barium vanadium phosphide (BaV₂P₂) (I4/mmm) by r2SCAN meta-GGA -> cell parameter a 3.811 Å, cell length c 13.59 Å, crystallographic density Dx 5.068 g/cm³, average distance from each atom to its closest neighbor 2.581 Å
Mg-Au compound Mg₅Au₃ (Cmmm) by r2SCAN meta-GGA -> cell parameter a 6.841 Å, cell length b 9.368 Å, cell length c 4.544 Å, crystallographic density Dx 8.125 g/cm³, average distance from each atom to its closest neighbor 2.789 Å
Cu2GeO3 (Cc) by HSE06 hybrid DFT -> cell parameter a 5.735 Å, cell length b 10.55 Å, cell length c 5.399 Å, crystallographic density Dx 5.318 g/cm³, average distance from each atom to its closest neighbor 1.811 Å, angle β between the conventional lattice vectors a and c 108.8 deg
gallium aluminum phosphide (GaAl₂P₃) (I4̄m2) by r2SCAN meta-GGA -> cell parameter a 3.866 Å, cell length c 16.38 Å, crystallographic density Dx 2.938 g/cm³, average distance from each atom to its closest neighbor 2.365 Å, minimum first-shell distance around P 2.364 Å, distance from P to its farthest first-shell neighbor 2.368 Å